| Compound | Symmetry | Method | Result |
|---|---|---|---|
| Al3In2 | P-1 | PBE | unit cell volume 107.6 Å³; number of formula units Z 1 |
| Hg3Mg5S5Se3 | P3m1 | r2SCAN | unit cell volume 402.8 Å³; number of formula units Z 1; volume per atom 25.18 Å³ |
| SnNa2S3 | C2/m | PBEsol | unit cell volume 505.9 Å³; number of atoms in the cell 24 |
| LaNpO6H2 | P-1 | r2SCAN | unit cell volume (10 atoms) 132.9 Å³ |
| VHfCN | I41md | r2SCAN | unit cell volume (Z = 4) 169.2 Å³ |
| AlInCu2Te4 | I-4 | PBEsol | unit cell volume 451.9 Å³; number of formula units Z 2; volume per atom 28.24 Å³ |
| HfY2MgO6 | R-3 | r2SCAN0 | unit cell volume (hexagonal axes) 366.9 Å³; number of atoms in the cell 30 |
| In3ScO3 | P3 | r2SCAN | unit cell volume 1267 Å³; number of formula units Z 11 |